Task: estimate the MACE-MPA-0 (machine-learned potential) result for MgZn3S2Se2 in P3m1.
Answer: conventional cell volume (8 atoms) 182.3 Å³

Q: What does MACE-MPA-0 (machine-learned potential) give for Ni2TlSe2 in I4/mmm?
A: The volume of the unit cell (10 atoms) is 202.1 Å³ and the volume per atom is 20.21 Å³.